First-principles data

Pt₂PdCo (space group R3̄m) was studied in r2SCAN, where its magnetic moment equals 3.0 μB per formula unit. Within PBEsol, Ba2TiSi2O8 (space group P4bm) is found to have a magnetic moment of 0.00 μB per formula unit. MnP-type CrAs was studied in rVV10 (remark: in its own antiferromagnetic order), where its magnetic moment equals 0.00 μB per formula unit. In₂FeSe₄ (space group I4̄2m) was studied in r2SCAN+rVV10, where its magnetic moment equals 0.00 μB per formula unit. Within r2SCAN+rVV10, CaGeO₄H₂ (space group Cc) is found to have a magnetic moment of 0.00 μB per formula unit. Within PBEsol+U, NiMgO₂ (space group Pmmm) is found to have a magnetic moment of 0.00 μB per formula unit. Within r2SCAN, InMgLa₃ (space group C2/m) is found to have a magnetic moment of 0.00 μB per formula unit. CoMnNbHf (space group F4̄3m) was studied in r2SCAN, where its magnetic moment equals 1.14 μB per formula unit. Within r2SCAN, NaLiMn2O4 (space group P2) is found to have a magnetic moment of 0.00 μB per formula unit. SnCl₂F₂ (space group Cmce) was studied in r2SCAN+rVV10, where its magnetic moment equals 0.00 μB per formula unit. Within r2SCAN, PtK₂S (space group P3̄m1) is found to have a magnetic moment of 0.00 μB per formula unit. Cu₂PtFe (space group I4̄m2) was studied in vdW-DF-C09, where its magnetic moment equals 3.36 μB per formula unit.